First-principles data

- GaZn2AgSe4 (space group I-42m, tetragonal), V_Ga center: HSE06 (remark: further charges may be stable) (1+/0) charge transition level above the VBM 0.74 eV, donor ionization energy (1+/0) 1.09 eV, (1-/2-) charge transition level above the VBM 1.16 eV
- Sc3Au2Sn (space group Cmmm): r²SCAN interband ε2 at 0.5 eV 60, interband ε2 at 0.75 eV 29, interband ε2 at 1 eV 22, interband ε2 at 1.25 eV 19, interband ε2 at 1.5 eV 16, interband ε2 at 2 eV 13
- Mo2CaO4 (space group Fd-3m, cubic), at 600 K: r2SCAN+U cubic-to-harmonic force ratio in percent at classical thermal displacements 25, four-phonon percentage of the total scattering rate of heat-carrying phonons 20, tunnelling contribution as a percentage of thermal conductivity 9
- Ni6CoFeB4 (space group Amm2, orthorhombic): SCAN average DOS within approximately ±0.4 eV of the Fermi level 0.625 states/eV per atom, spin polarization ratio near the Fermi energy -30.03 %, highest spin magnetic moment among all atomic sites 2.757 μ_B
- Mg3B7O13F (space group R3c, rhombohedral): r²SCAN Mg c-axis RMS displacement at 298 K 0.075 angstrom, 298 K rms displacement ⟨u_⊥c²⟩^(1/2) of magnesium atoms 0.072 angstrom, B c-axis RMS displacement at 298 K 0.064 angstrom, 298 K rms displacement ⟨u_⊥c²⟩^(1/2) of boron atoms 0.059 angstrom, O c-axis RMS displacement at 298 K 0.068 angstrom, 298 K rms displacement ⟨u_⊥c²⟩^(1/2) of oxygen atoms 0.063 angstrom
- Zr4Bi2Sb (space group I-42d): r²SCAN L* value 72, CIE 1976 a* coordinate 0.00, color parameter b* 3, metric chroma C*ab 3
- UAgCsTe3 (space group Cmcm, orthorhombic), at 300 K: r2SCAN+rVV10 median heat-carrier speed in the least thermally conductive direction 0.71 km s⁻¹, median phonon scattering time for heat-carrying modes in the direction of poorest heat conduction 17 ps
- ULaPb2S6 (space group R3, rhombohedral): r2SCAN+rVV10 mean atomic volume 27.9 Å3/atom
- monoclinic Ga2O3, Be_Ga center: r²SCAN (1+/0) charge transition level above the VBM -0.10 eV, acceptor ionization energy (0/1-) 0.40 eV
- Ni2CuO4 (space group Fd-3m, cubic): r2SCAN+U dielectric loss factor ε″ at 633 nm wavelength 4.2
- PaMnTl2S4 (space group P2/m, monoclinic): r²SCAN calculated Eg^SOC 0.00 eV
- fcc Au(110) contact on orthorhombic InVO4(112): r2SCAN+rVV10 with HSE06 band edges (remark: this method failed a lab check: a barrier's change between two metals on one substrate) electron barrier height 1.41 eV, hole barrier height 3.24 eV
- K4(H2P2O7)2·H2O (space group C2/c, monoclinic), H_i center: HSE06 (1+/1-) charge transition level above the VBM 4.28 eV, (1+/1-) charge transition level below the CBM 2.83 eV
- NaAl(CO3)(OH)2 (space group Imma): r²SCAN electron effective mass along [010] 0.55 m0, electron effective mass me* along the a direction 0.59 m0, me*[001] 0.59 m0
- LiSi2N3 (space group Cmc2_1, orthorhombic): HSE06 calculated minimum direct band gap 6.98 eV
- GaKFr2Cl6 (space group Fm-3m, cubic): r2SCAN+rVV10 conduction-band effective mass 0.59 m0
- olivine-type SmNaGeO4: HSE06 (remark: 4f levels left out) calculated minimum direct band gap 5.53 eV, calculated Eg^SOC 5.38 eV
- glassy Al–O (40 at.% Al and 60 at.% O), S_Al center, mean over sites: HSE06 (remark: this method missed its lab check; a learned potential made the glass; only 3 of 6 sites gave a value; often inside a band) vertical trap level above the valence band edge for q = +1 → +2 -0.81 eV, unrelaxed charge transition level, energy below E_CBM, +1 → +2 in the +1 geometry 6.31 eV
- NaBaIrH6 (space group F-43m): r2SCAN shifted to the HSE06 gap + SOC direct-transition absorption onset at α = 10 × 10⁴ cm⁻¹ 5.43 eV, coefficient of direct absorption for 589 nm light 0.00 per μm, ideal PCE at 0.5 μm absorber thickness (direct transitions only) 0.0 %
- Cu4Pt2Pd3 (space group C2/m, monoclinic): r²SCAN reflectance (λ = 450 nm) 60 %, reflectance (λ = 550 nm) 64 %, reflectance (λ = 633 nm) 67 %, reflectance (λ = 650 nm) 67 %
- VRhAs (space group Pnma), at 600 K: r²SCAN wavenumber below which vibrational modes carry 50% of the heat current 72 cm^-1, wavenumber below which vibrational modes carry 90% of the heat current 157 cm^-1
- LuLi3S3 (space group R-3, rhombohedral): HSE06 calculated band gap 4.13 eV
- TiN(001)–CoSi(001) (FeSi type) interface: r2SCAN+rVV10 separation work 1.98 J/m², work of adhesion (capped at twice the metal surface energy) 1.98 J/m², contact angle θ 84 deg, interfacial distance 1.96 angstrom
- ScGaB2O6 (space group R-3, rhombohedral): r2SCAN shifted to the HSE06 gap direct-transition absorption onset at α = 1 × 10⁴ cm⁻¹ 6.71 eV, calculated excess of the optical onset over the energy gap 0.20 eV, direct-transition absorption onset at α = 10 × 10⁴ cm⁻¹ 6.90 eV, coefficient of direct absorption for 589 nm light 0.00 per μm, ideal PCE at 0.5 μm absorber thickness (direct transitions only) 0.0 %